Calculated properties

crystal & symmetry & functional & average potential for lithium uptake down to 1.5 V [V] & specific capacity Q for Li at potentials ≥ 1.5 V [mAh/g] & volume change on Li uptake down to 1.5 V [%] \\
\hline
MgBi₂O₆ & No. 136 & DFT-r2SCAN & 2.31 & 498 & 84 \\